First-principles data

Ge3Sb16Se30 (P3m1, #156), orbitals: Ge Sb Se by r2SCAN+rVV10 -> calculated band gap of a free layer 0.55 eV